[r2SCAN+rVV10] C10H14Cu2I2N4Se2 in P21/c: energy above the convex hull = 210 meV per atom, cohesive energy per atom = 4.36 eV atom⁻¹, theoretical density = 3.04 g/cm3, SOC-corrected formation energy = -0.073 eV atom⁻¹
[r2SCAN+U] MgCoO(PO4) in P-1: energy above the convex hull = 61 meV per atom, theoretical density = 3.71 g/cm3
[r²SCAN] KTl3Zn2F8 in P-3m1: energy above the convex hull = 94 meV per atom, cohesive energy per atom = 3.52 eV atom⁻¹, theoretical density = 5.90 g/cm3, SOC-corrected formation energy = -2.257 eV atom⁻¹
[r²SCAN] AuInF6 in P41212: energy above the convex hull = 0.0 meV per atom, cohesive energy per atom = 3.37 eV atom⁻¹, theoretical density = 6.46 g/cm3, SOC-corrected formation energy = -1.997 eV atom⁻¹